Computed values

half-Heusler CoNbSb [F-43m] by PBEsol => conventional cell volume 205.5 Å³, number of formula units Z 4, volume per atom 17.12 Å³
Al3 Ni1 Ta2 [R-3m] by MACE-MPA-0 (machine-learned potential) => volume of the unit cell (hexagonal axes) 266.3 Å³, number of atoms in the cell 18, volume per atom 14.79 Å³